cubic PbZrO3 (Pm-3m) | r2SCAN | cell volume V (Z = 1) 72.07 Å³
AuNiPdSn (P3m1) | PBEsol | volume of the unit cell 70.77 Å³ | number of atoms in the cell 4 | volume per atom 17.69 Å³
SrCaMgGa (F-43m) | OFR2 | volume of the conventional unit cell 454.7 Å³ | number of formula units Z 4 | volume per atom 28.42 Å³
cubic Mn3Ga (Fm-3m, cubic) | HSE06 (remark: doubtful) | volume of the unit cell (Z = 4) 256.3 Å³
cubic Sr3Pt4Al4 (I-43m, cubic) | r2SCAN | cell volume (Z = 2) 484.4 Å³ | volume per atom 22.02 Å³
cubic Li6SbO5I (F-43m, cubic) | SevenNet-l3i5 (machine-learned potential) | cell volume V 699.2 Å³ | number of formula units Z 4
LiV2F6 (P321) | r2SCAN+U | unit cell volume (27 atoms) 301.3 Å³
Mg3PtAg2 (P4/mmm) | SevenNet-0 (machine-learned potential) | unit cell volume (Z = 1) 107.4 Å³ | volume per atom 17.89 Å³
orthorhombic KCO2H (Cmcm, orthorhombic) | HSE06 | cell volume V 285.8 Å³ | number of formula units Z 4
CoBe5 (F-43m) | r2SCAN | conventional cell volume (24 atoms) 191.3 Å³ | volume per atom 7.970 Å³
rhombohedral Cd5SSe2Te2 (R3m, rhombohedral) | PET-OMat-S (machine-learned potential) | unit cell volume (hexagonal axes, 30 atoms) 948.2 Å³
kirchhoffite (CsSi2BO6) | r2SCAN | volume of the unit cell 2205 Å³ | number of atoms in the cell 160
CaYLiS3 (C2/m) | PBEsol | unit-cell volume 491.3 Å³ | number of formula units Z 4 | volume per atom 20.47 Å³
trigonal Fe2Co3Pd3 (P3m1, trigonal) | EAM (force field) | volume of the unit cell (Z = 1) 102.4 Å³
orthorhombic KCeZnTe3 (Cmcm, orthorhombic) | r2SCAN+rVV10 | unit cell volume (Z = 4) 821.0 Å³ | volume per atom 34.21 Å³
trigonal SrInPbH (P3m1, trigonal) | r2SCAN | unit cell volume 102.3 Å³ | number of atoms in the cell 4